Computed values

Q: What does r2SCAN+rVV10 give for He (space group Fm-3m, No. 225)?
A: The isochoric heat capacity (50 K) is 24.8 J/(mol K), the isochoric heat capacity (100 K) is 24.9 J/(mol K), the isochoric heat capacity (200 K) is 24.9 J/(mol K), the isochoric heat capacity (298 K) is 24.9 J/(mol K), the isochoric heat capacity (600 K) is 24.9 J/(mol K) and the isochoric heat capacity (1000 K) is 24.9 J/(mol K).

Task: estimate the PBEsol+DMFT result for Ba1 Cu1 O3 Sr1 (space group Pmmm, No. 47) (superlattice with 1/1 periodicity).
Answer: electronic heat capacity coefficient γ 3.378 mJ/(mol K²)

Q: What does DFT-r2SCAN give for Pd1 Sb2 Zr6 (space group P-62m, No. 189)?
A: The energy above hull is 0.0 meV/atom, the cohesive energy is 5.50 eV/atom, the states at Fermi level is 0.67 per eV per atom, the unenhanced Sommerfeld coefficient is 14.31 mJ/(mol K²), the density is 7.53 g/cm³ and the formation energy with spin-orbit coupling is -0.683 eV/atom.

Task: estimate the r2SCAN, harmonic, at constant volume result for Ag2 O7 Pd2 (space group Fd-3m, No. 227).
Answer: harmonic heat capacity at 298 K by r2SCAN 212 J/(mol K)

Task: estimate the r2SCAN+U result for Ca3 Cr2 O7 (space group Cmc2_1, No. 36).
Answer: vibrational entropy (50 K) 8 J/(mol K), vibrational entropy (100 K) 46 J/(mol K), vibrational entropy (200 K) 140 J/(mol K), vibrational entropy (298 K) 223 J/(mol K), vibrational entropy (600 K) 406 J/(mol K) and vibrational entropy (1000 K) 552 J/(mol K)

Task: estimate the DFT-r2SCAN result for Al1 Rh2 Y1 (space group Fm-3m, No. 225).
Answer: energy above hull 97 meV/atom, cohesive energy 5.57 eV/atom, states at Fermi level 0.18 per eV per atom, unenhanced Sommerfeld coefficient 1.68 mJ/(mol K²) and density 8.08 g/cm³

Task: estimate the PBEsol+DMFT result for Co3 Mo1 (100) (space group Pmmn, No. 59) (8.0 Å slab).
Answer: electronic heat capacity coefficient γ 35.336 mJ/(mol K²)

Task: estimate the DFT-r2SCAN result for SrCaMg2Sn2 (space group P3m1).
Answer: energy above hull 50 meV/atom, cohesive energy 2.91 eV/atom, states at Fermi level 0.08 per eV per atom, unenhanced Sommerfeld coefficient 1.08 mJ/(mol K²), density 4.04 g/cm³ and formation energy with spin-orbit coupling -0.610 eV/atom